- AgScW₂O₈ (space group P1): r2SCAN Ag-site Vzz -7.69 ×10²¹ V/m², silver electric field gradient (EFG) asymmetry parameter 0.55, Sc-site Vzz -4.59 ×10²¹ V/m², scandium electric field gradient (EFG) asymmetry parameter 0.97, abs(CQ) for Sc 24.4 MHz, highest ν_NQR(Sc) 4.71 MHz
- NbRh₅Zn₂ (space group I4/mmm): r2SCAN Nb-site Vzz -1.59 ×10²¹ V/m², niobium electric field gradient (EFG) asymmetry parameter 0.00, abs(CQ) for Nb 12.3 MHz, highest ν_NQR(Nb) 2.05 MHz, Zn-site Vzz -0.95 ×10²¹ V/m², zinc electric field gradient (EFG) asymmetry parameter 0.00
- AgTiTeO6 (space group C2/c): r2SCAN Te-site Vzz 4.84 ×10²¹ V/m², tellurium electric field gradient (EFG) asymmetry parameter 0.03
- Ho₃NSe₃ (space group C2/c): r2SCAN N-site Vzz 0.73 ×10²¹ V/m², nitrogen electric field gradient (EFG) asymmetry parameter 0.92, abs(CQ) for N 0.359 MHz, highest ν_NQR(N) 0.352 MHz
- Sc₃ZrNi (space group C2/m): r2SCAN Zr-site Vzz 3.94 ×10²¹ V/m², zirconium electric field gradient (EFG) asymmetry parameter 0.58, abs(CQ) for Zr 16.8 MHz, highest ν_NQR(Zr) 4.75 MHz, Ni-site Vzz -1.83 ×10²¹ V/m², nickel electric field gradient (EFG) asymmetry parameter 0.27
- AgAuTe2Se2 (space group P2/c): r2SCAN+rVV10 Ag-site Vzz -7.28 ×10²¹ V/m², silver electric field gradient (EFG) asymmetry parameter 0.15, Te-site Vzz -54.7 ×10²¹ V/m², tellurium electric field gradient (EFG) asymmetry parameter 0.91, Se-site Vzz -32.6 ×10²¹ V/m², selenium electric field gradient (EFG) asymmetry parameter 0.93
- WMnB (space group C2/m): r2SCAN W-site Vzz 10.5 ×10²¹ V/m², tungsten electric field gradient (EFG) asymmetry parameter 0.27, Mn-site Vzz -1.26 ×10²¹ V/m², manganese electric field gradient (EFG) asymmetry parameter 0.09, abs(CQ) for Mn 10.0 MHz, highest ν_NQR(Mn) 3.01 MHz
- CuScSnS4 (space group Imma): r2SCAN Cu-site Vzz -1.55 ×10²¹ V/m², copper electric field gradient (EFG) asymmetry parameter 0.32, abs(CQ) for Cu 8.23 MHz, highest ν_NQR(Cu) 4.18 MHz, Sc-site Vzz 1.23 ×10²¹ V/m², scandium electric field gradient (EFG) asymmetry parameter 0.57